Computed values

formula; space group; theory; result
AuInPb; P4₂/mmc; DFT (r2SCAN); "unit cell volume (Z = 2) 157.3 Å³; volume per atom 26.21 Å³"
Pt₃InSn₅; Imm2; BEEF-vdW; unit cell volume (18 atoms) 428.9 Å³
Au₄PbSnP₄; Amm2; vdW-DF2; "unit cell volume 478.7 Å³; number of atoms in the cell 20"
W₂N₃Br₃; Pm; rVV10; "unit cell volume (8 atoms) 156.1 Å³; volume per atom 19.51 Å³"
PdGa2O3; P-1; DFT (r2SCAN); cell volume (48 atoms) 552.0 Å³
Gd₂PdAuSe₅; P1̄; r²SCAN+rVV10; "cell volume 427.1 Å³; number of formula units Z 2"
Ti2Si3C5; P3m1; MACE-MPA-0 (machine-learned potential); "cell volume (Z = 1) 116.0 Å³; volume per atom 11.60 Å³"
Na₄TeO₅; P1̄; DFT-PBEsol; unit cell volume (20 atoms) 246.9 Å³
SrY₂Te₄; Cmcm; DFT (r2SCAN); "volume of the unit cell (Z = 4) 974.0 Å³; volume per atom 34.78 Å³"
MgCd₅Se₃Te₃; P3m1; DFT-PBEsol; "cell volume V 371.7 Å³; number of atoms in the cell 12"
Zr₂Ni₂GaSb; I4̄2d; DFT (r2SCAN); "unit-cell volume 432.2 Å³; number of atoms in the cell 24"
Y₁₀CuAu; I4/mmm; PET-OMat-S (machine-learned potential); "conventional cell volume 700.4 Å³; number of formula units Z 2"
MoNi₅Zn₄; P4/mmm; DFT (r2SCAN); unit cell volume (Z = 1) 118.2 Å³
Ag₃PSe₄; P4̄3m; DFT (r2SCAN); "unit cell volume 201.7 Å³; number of formula units Z 1"
InGaAs₂; P4̄2c; r²SCAN+rVV10; "volume of the unit cell 402.6 Å³; number of formula units Z 4"
SnGeSe₂; R3̄m; mBEEF; "cell volume V (hexagonal axes) 588.6 Å³; number of formula units Z 6"